| compound | symmetry | theory | energy above hull [meV/atom] | cohesive energy [eV/atom] | density [g/cm³] | formation energy with spin-orbit coupling [eV/atom] |
|---|---|---|---|---|---|---|
| C11H11ClN2Sn | P-1 | r2SCAN+rVV10 | 156 | 4.91 | 1.95 | -0.111 |